DFT results

| formula | symmetry | case | theory | remark | result | experimental value |
|---|---|---|---|---|---|---|
| (SiO2)0.494(Al2O3)0.154(GeO2)0.272(B2O3)0.08 glass | - | - | r2SCAN+rVV10 | a learned potential made the glass | density (d) 2.678 g cm⁻³; modulus of elasticity in tension 60.625 GPa; ⟨CN_cation⟩ 3.909; mean bond length 1.661 Å; energy of formation ΔE_f -2.632 eV per atom | - |
| KMnPSe5 | #12 | - | r2SCAN+rVV10 | - | average QTAIM charge of K 0.83 e; average QTAIM charge of Mn 1.15 e; average QTAIM charge of P 0.49 e; average QTAIM charge of Se -0.49 e | - |
| Ba2CdBr6 | #14 | - | r2SCAN+rVV10 | - | Ba 5p electron count per atom (filled states) 6.0; centre of gravity of the occupied Ba 5p states with respect to the top of the valence band -11.32 eV; Cd 4d electron count per atom (filled states) 10; centre of gravity of the occupied Cd 4d states with respect to the top of the valence band -7.01 eV; Br 4p electron count per atom (filled states) 5.7; centre of gravity of the occupied Br 4p states with respect to the top of the valence band -1.26 eV | - |
| La3Au9In2 | #71 | - | DFT-r2SCAN | - | elastic shear modulus 16.3 GPa; modulus of elasticity in tension 46.4 GPa; Poisson's ratio 0.42; theoretical density 12.8 g cm⁻³; B 98.7 GPa; A_U 2.2 | - |
| Zr6AuSn | Pm-3 | - | AM05 | - | computed electronic band gap 0.00 eV | - |
| CaZnAg4 | #216 | - | rSCAN | - | density of states N(E) averaged over approximately E_F ± 0.2 eV 0.476 states/eV per atom | - |
| TaRuCoPt | #47 | - | DFT-PBEsol | - | density of states N(E) averaged over approximately E_F ± 0.4 eV 0.781 states/eV per atom | - |
| Cs3In2Cl9 | R-3c | - | r2SCAN+rVV10 | - | minimum In–Cl interatomic distance 2.44 Å; minimum Cs–Cl interatomic distance 3.61 Å | - |
| TiPt3Al2 | Pmmm | - | DFT-r2SCAN | - | formation energy -1.02 eV per atom | - |
| Ca6AgGa5(010) surface | #65 | t_film = 7.7 Å | DFT-r2SCAN | - | γ_surf 0.85 J/m² | - |
| Kr | #225 | under an applied pressure of 8 GPa | LDA+SOC | - | conduction-band effective mass 0.33 m_e | Kr (solid, Fm-3m) at ambient pressure: electron mass 0.5 m_e (from Wannier series of methyl iodide impurity, impurity absorption spectra) |
| Ca2MgWO6 | P21/c | - | AK13 | - | computed electronic band gap 3.84 eV | - |
| BaCuAg | #119 | - | DFT-r2SCAN | - | CIELAB lightness L* 82; a* (CIELAB colour) 2; CIE b* 12; metric chroma C*_ab 13 | - |
| PH2F3 | Cmcm | at 2 GPa | HSE06+D3 | - | computed electronic band gap 8.44 eV | - |
| C7H14MnO12 | #2 | - | r2SCAN+U+rVV10 | - | energy above the hull (EAH) 110 meV/atom; theoretical density 1.91 g cm⁻³ | - |
| Fe5Ir | Cmmm | - | DFT-r2SCAN | - | C_abs/V of a small sphere in water (400–700 nm) 14 μm²/μm³; C_abs/V of a small sphere in water (700–1350 nm) 4.8 μm²/μm³ | - |
| CsBeUS4 | #11 | - | DFT-HSE06 | - | computed E_g^dir 1.05 eV | - |
| Sr4Sb2O | #11 | - | r2SCAN+rVV10 | - | elastic shear modulus 18.6 GPa; modulus of elasticity in tension 46.2 GPa; Poisson's ratio 0.24; theoretical density 4.42 g cm⁻³; B 27.5 GPa; A_U 1.6 | - |
| Rb2CoF6 | #225 | ε_[001] = -3.6%, uniaxial | AM05 | - | total magnetic moment per atom 0.11 μ_B/atom | - |
| FeNpTiO6 | #102 | - | DFT-HSE06 | - | computed E_g^dir 1.80 eV | - |
| Y4AlSe3 | #65 | - | r2SCAN+rVV10 | - | electric field gradient V_zz at Al 2.63 ×10²¹ V/m²; Al-site field-gradient asymmetry parameter 0.04; absolute value of eQV_zz/h at the aluminum nucleus 9.31 MHz; maximum aluminum nuclear quadrupole resonance (NQR) frequency 2.79 MHz | - |
| Nb2AlC on O-terminated diamond(111) | - | - | DFT-r2SCAN | - | interface energy per unit area -4.45 J/m² | - |
| wurtzite MgS | #186 | - | DFT-HSE06 | - | highest phonon frequency at q = 0 for the cell used in the calculation 352.0 cm^-1 | - |
| Ga4NP2As | #25 | at the lattice parameters of Ga4NP2Sb | DFT (LDA) | - | computed electronic band gap 0.00 eV | - |